| Crystal | Symmetry | Theory | Shear modulus of elasticity [GPa] | Young's modulus (Y) [GPa] | Poisson's ratio | ρ [g/cc] | Bulk modulus B [GPa] | Universal anisotropy factor A_U |
|---|---|---|---|---|---|---|---|---|
| orthorhombic BaCo2In3 | #63 | r2SCAN | 34.1 | 86.1 | 0.26 | 7.28 | 60.5 | 0.23 |